Calculated properties

We ran PET-MAD-S 1.6 (machine-learned potential) on tetragonal TaMo3 (P4/mmm, No. 123) and found that its heat of formation is -0.1 eV/atom.
When tetragonal niobium phosphide (NbP) (I4_1md, No. 109) is calculated with r2SCAN, the heat of formation is -1.1 eV/atom.